DFT results

## holmium monotelluride (100) on aluminum (100)
r2SCAN+rVV10 results
work of separation (WoS): 1.17 J m⁻²
minimum interfacial distance: 2.91 Å
contact potential difference Φ(HoTe) − Φ(Al): -0.933 eV

## orthorhombic TlPbAlF6 in Imma
r²SCAN results
unsigned quadrupole coupling constant (QCC) of Al: 9.03 MHz
highest NQR transition frequency for Al: 2.71 MHz

## BaCaF4 in P4/mmm
r²SCAN results
barium electric field gradient (Vzz): -12.6 ×10²¹ V/m²
asymmetry parameter of the electric field gradient at Ba: 0.00
unsigned quadrupole coupling constant (QCC) of Ba: 72.0 MHz
highest NQR transition frequency for Ba: 36.0 MHz
calcium electric field gradient (Vzz): 1.25 ×10²¹ V/m²
asymmetry parameter of the electric field gradient at Ca: 0.00

## monoclinic Rb3CeAc2Se6 in C2/m
HSE06 results
calculated band gap: 3.2 eV